crystal  symmetry  functional  shear modulus of elasticity [GPa]  tensile modulus [GPa]  negative ratio of transverse to axial strain  ρ [g/cm3]  bulk modulus under hydrostatic loading [GPa]  universal anisotropy factor AU
RbAuH4  C2/c, No. 15  r2SCAN meta-GGA  5.1  13.2  0.31  4.60  10.9  2.2